Calculated properties

Fm-3m Au(100) on P4/nmm SrTiN2(001); r2SCAN+rVV10 with HSE06 band edges (remark: this method failed a lab check: a barrier's change between two metals on one substrate); electron barrier: 0.996 eV; hole barrier: 0.921 eV